First-principles data

Compound & Symmetry & Method & (∂P/∂T)_V at 300 K (MLIP) [MPa/K] \\
\hline
hexagonal DyTaN2 & #194 & PET-OMat & 4.25 \\
cubic La3Cu3Sb4 & #220 & PET-MAD & 2.79 \\
cubic Ti6SbTe & #200 & PET-OMAD & 4.02 \\
tetragonal ordered Na0.5Li0.5Bi & #123 & PET-OMAD & 2.30 \\